| Formula | Symmetry | System | Functional | Result |
|---|---|---|---|---|
| La2MnPd3Ge4 | P-4m2 | - | r2SCAN meta-GGA | convex hull distance ΔE_hull 19 meV atom⁻¹; cohesive energy 4.71 eV/atom; D(EF) 0.41 per eV per atom; unrenormalised electronic heat capacity coefficient 9.8 mJ/(mol K²); ρ 7.97 g/cm^3 |
| Ti2RuPt | P4/mmm | - | r2SCAN meta-GGA | convex hull distance ΔE_hull 103 meV atom⁻¹; cohesive energy 6.16 eV/atom; D(EF) 1.02 per eV per atom; unrenormalised electronic heat capacity coefficient 9.64 mJ/(mol K²); ρ 10.82 g/cm^3; DFT+SOC formation energy -0.816 eV/atom |
| Mg8InGa5 | I-4 | - | r2SCAN meta-GGA | convex hull distance ΔE_hull 121 meV atom⁻¹; cohesive energy 2.20 eV/atom; D(EF) 0.47 per eV per atom; unrenormalised electronic heat capacity coefficient 15.5 mJ/(mol K²); ρ 3.75 g/cm^3 |
| YZr4N6 | Cmcm | - | r²SCAN, quasi-harmonic to first order, at constant pressure, with the electrons' part, if any | CP (r²SCAN, T = 300 K) 216 J/(mol K) |
| Ca6AuN | C2/m | - | r²SCAN+rVV10 | convex hull distance ΔE_hull 79 meV atom⁻¹; cohesive energy 3.24 eV/atom; D(EF) 0.63 per eV per atom; unrenormalised electronic heat capacity coefficient 11.84 mJ/(mol K²); ρ 3.04 g/cm^3; DFT+SOC formation energy -0.510 eV/atom |
| TiTaAuB | Cmcm | - | r²SCAN, harmonic | ω_upper/ω_lower of the lowest phonon gap (r2SCAN, 1 if none) 1.22; zero-point vibrational energy (ZPVE) from the r2SCAN meta-GGA 49.4 meV atom⁻¹; r2SCAN phonon entropy Sph(298 K) 106.4 J/(mol K) |
| PdAuSb2 | P-3m1 | - | PBEsol+DMFT | Sommerfeld constant 3.824 mJ/(mol K²) |
| CaAgSb | P-62m | - | r2SCAN meta-GGA | convex hull distance ΔE_hull 0.0 meV atom⁻¹; cohesive energy 3.31 eV/atom; D(EF) 0.003 per eV per atom; unrenormalised electronic heat capacity coefficient 0.021 mJ/(mol K²); ρ 6.02 g/cm^3; DFT+SOC formation energy -0.807 eV/atom |
| Mn2Ni5Al | Fmmm | - | r2SCAN meta-GGA | convex hull distance ΔE_hull 50 meV atom⁻¹; cohesive energy 4.47 eV/atom; D(EF) 0.72 per eV per atom; unrenormalised electronic heat capacity coefficient 13.60 mJ/(mol K²); ρ 7.79 g/cm^3 |
| Ge2MoTe4 | C2/m | - | PBEsol+DMFT | Sommerfeld constant 6.930 mJ/(mol K²) |
| CoNb | Pm-3m | on the lattice of CoV | PBEsol+DMFT | Sommerfeld constant 11.464 mJ/(mol K²) |
| CrFe2Rh | Pmm2 | - | r2SCAN meta-GGA | convex hull distance ΔE_hull 167 meV atom⁻¹; cohesive energy 4.55 eV/atom; D(EF) 0.89 per eV per atom; unrenormalised electronic heat capacity coefficient 8.40 mJ/(mol K²); ρ 8.58 g/cm^3 |
| BaSrTi2N4 | P4mm | - | r2SCAN meta-GGA | phonon entropy Sph(50 K) 13.6 J/(mol K); phonon entropy Sph(100 K) 48.8 J/(mol K); phonon entropy Sph(200 K) 116.8 J/(mol K); phonon entropy Sph(298 K) 173.6 J/(mol K); phonon entropy Sph(600 K) 295.2 J/(mol K); phonon entropy Sph(1000 K) 392.8 J/(mol K) |
| SrCa7Mn6Fe2O24 | Amm2 | - | r²SCAN+U | convex hull distance ΔE_hull 30 meV atom⁻¹; D(EF) 0.06 per eV per atom; unrenormalised electronic heat capacity coefficient 5.6 mJ/(mol K²); ρ 4.70 g/cm^3 |
| VW | P4/nmm | (100) surface, 9.2 Å film | PBEsol+DMFT | Sommerfeld constant 6.572 mJ/(mol K²) |
| Rb3ZnH5 | I4/mcm | - | r2SCAN meta-GGA | isochoric molar heat capacity at 50 K 70.2 J/(mol K); isochoric molar heat capacity at 100 K 96.3 J/(mol K); isochoric molar heat capacity at 200 K 126.9 J/(mol K); isochoric molar heat capacity at 298 K 150.3 J/(mol K); isochoric molar heat capacity at 600 K 189.9 J/(mol K); isochoric molar heat capacity at 1000 K 208.8 J/(mol K) |
| TiSTe | R-3m | - | PBEsol+DMFT | Sommerfeld constant 3.099 mJ/(mol K²) |
| Sr2Ti2O5 | Pbam | - | r²SCAN+U | convex hull distance ΔE_hull 71 meV atom⁻¹; D(EF) 0.011 per eV per atom; unrenormalised electronic heat capacity coefficient 0.18 mJ/(mol K²); ρ 4.89 g/cm^3 |
| CaSn2Te3 | Immm | - | r²SCAN+rVV10 | isochoric molar heat capacity at 50 K 88.8 J/(mol K); isochoric molar heat capacity at 100 K 127.8 J/(mol K); isochoric molar heat capacity at 200 K 143.4 J/(mol K); isochoric molar heat capacity at 298 K 147.0 J/(mol K); isochoric molar heat capacity at 600 K 148.8 J/(mol K); isochoric molar heat capacity at 1000 K 149.4 J/(mol K) |
| La3NiPt2ZnSn2 | Amm2 | - | r2SCAN meta-GGA | convex hull distance ΔE_hull 21 meV atom⁻¹; cohesive energy 4.91 eV/atom; D(EF) 0.64 per eV per atom; unrenormalised electronic heat capacity coefficient 13.50 mJ/(mol K²); ρ 9.52 g/cm^3; DFT+SOC formation energy -0.914 eV/atom |
| AlGe | Cm | - | r2SCAN meta-GGA | convex hull distance ΔE_hull 92 meV atom⁻¹; cohesive energy 3.64 eV/atom; D(EF) 0.19 per eV per atom; unrenormalised electronic heat capacity coefficient 0.88 mJ/(mol K²); ρ 3.97 g/cm^3 |
| ZnPtF6 | R-3 | - | r2SCAN meta-GGA | isochoric molar heat capacity at 50 K 32.8 J/(mol K); isochoric molar heat capacity at 100 K 80.0 J/(mol K); isochoric molar heat capacity at 200 K 136.8 J/(mol K); isochoric molar heat capacity at 298 K 163.2 J/(mol K); isochoric molar heat capacity at 600 K 188.8 J/(mol K); isochoric molar heat capacity at 1000 K 195.2 J/(mol K) |
| Cu3O2(SeO4) | Cmc2_1 | - | r2SCAN meta-GGA | convex hull distance ΔE_hull 107 meV atom⁻¹; cohesive energy 3.74 eV/atom; D(EF) 0.28 per eV per atom; unrenormalised electronic heat capacity coefficient 6.7 mJ/(mol K²); ρ 5.18 g/cm^3 |
| Sc5Ni2Te | I4/mcm | - | r2SCAN meta-GGA | convex hull distance ΔE_hull 11 meV atom⁻¹; cohesive energy 4.56 eV/atom; D(EF) 0.58 per eV per atom; unrenormalised electronic heat capacity coefficient 11.04 mJ/(mol K²); ρ 4.90 g/cm^3; DFT+SOC formation energy -0.589 eV/atom |